KScCl4 (Cmcm)
functional: r²SCAN+rVV10
net spin moment: 0.0 μ_B/atom

NaCu4Sb2 (sodium copper antimonide) (#166)
functional: DFT-r2SCAN
net spin moment: 0.0 μ_B/atom

niobium dioxide fluoride (NbO2F) (#38)
functional: r²SCAN+rVV10
net spin moment: 0.0 μ_B/atom

rock-salt AgBr (Fm-3m)
functional: r²SCAN+rVV10
net spin moment: 0.0 μ_B/atom

RaHfS3 (radium hafnium sulfide) (#140)
functional: DFT-r2SCAN
net spin moment: 0.0 μ_B/atom

ThAg2 intermetallic (#191)
functional: DFT-r2SCAN
net spin moment: 0.0 μ_B/atom

Rb2NaAu3As2 (rubidium sodium gold arsenide) (#166)
functional: r²SCAN+rVV10
net spin moment: 0.0 μ_B/atom

Sr3Fe4O8Cl2 (C2/m)
functional: DFT-r2SCAN
net spin moment: 0.0 μ_B/atom

AlO6SeY (#149)
functional: DFT-r2SCAN
net spin moment: 0.0 μ_B/atom

PdIn (Pm-3m)
functional: r²SCAN+rVV10
net spin moment: 0.0 μ_B/atom

K2TlF3 (I4/mmm)
functional: r²SCAN+rVV10
net spin moment: 0.0 μ_B/atom

Na2BeFeF6 (Immm)
functional: r²SCAN+U
net spin moment: 0.0 μ_B/atom

o-MAX AlC2Mo2Ti
functional: DFT-r2SCAN
net spin moment: 0.0 μ_B/atom

Na2CdPb (F-43m)
functional: DFT-r2SCAN
net spin moment: 0.0 μ_B/atom

Zr6CoAl2 intermetallic (#189)
functional: DFT-r2SCAN
remark: the magnetic order is undecided
net spin moment: 0.1 μ_B/atom

BrCl3Pb2 (#11)
functional: r²SCAN+rVV10
net spin moment: 0.0 μ_B/atom

HgAl2S4 (mercury aluminum sulfide) (#82)
functional: DFT-HSE06
net spin moment: 0.0 μ_B/atom

BiNa2S4Sb (#10)
functional: DFT-r2SCAN
net spin moment: 0.0 μ_B/atom

NiSeSi (#198)
functional: DFT-r2SCAN
net spin moment: 0.0 μ_B/atom

Rh4Pt2Al7 intermetallic (#166)
functional: DFT-r2SCAN
net spin moment: 0.0 μ_B/atom

CaSnCl4 (calcium tin chloride) (#12)
functional: HSE06+D3
net spin moment: 0.0 μ_B/atom

TlNbSeBr4 (C2)
functional: DFT-r2SCAN
net spin moment: 0.0 μ_B/atom

AcPdBi intermetallic (#186)
functional: DFT-r2SCAN
net spin moment: 0.0 μ_B/atom

GaAlO3 (gallium aluminum oxide) (#160)
functional: DFT-r2SCAN
net spin moment: 0.0 μ_B/atom